Computed values

Q: What does r2SCAN give for Y$_2$Ni$_2$Ga (Immm) (+1.5% biaxial strain in the (001) plane, other dimensions held)?
A: The average nearest-neighbour interatomic distance is 2.656 Å, the shortest Ni–X distance (X in the first shell) is 2.500 Å and the longest center-to-vertex distance in the Ni coordination polyhedron is 2.974 Å.